Compound  Space group  Functional  Result
CaPt₂Ga₂  I4/mmm  r²SCAN  interband ε2 (3 eV) 5.9; interband ε2 (5 eV) 6.5
antiperovskite Co₃CuN  -  r²SCAN  interband ε2 (0.5 eV) 32; interband ε2 (0.75 eV) 27; interband ε2 (1 eV) 31; interband ε2 (1.25 eV) 27; interband ε2 (1.5 eV) 16; interband ε2 (2 eV) 24
Ba₄SbOTe  Cmcm  r2SCAN+rVV10  interband ε2 (3 eV) 5.2; interband ε2 (5 eV) 6.0
Rh₇Pd  Fm3̄m  r²SCAN  interband ε2 (0.5 eV) 169; interband ε2 (0.75 eV) 76; interband ε2 (1 eV) 60; interband ε2 (1.25 eV) 52; interband ε2 (1.5 eV) 43; interband ε2 (2 eV) 26
Sc₃Ru₂Ir  P4/mmm  r²SCAN  interband ε2 (0.5 eV) 51; interband ε2 (0.75 eV) 21; interband ε2 (1 eV) 20; interband ε2 (1.25 eV) 13; interband ε2 (1.5 eV) 8.2; interband ε2 (2 eV) 9.4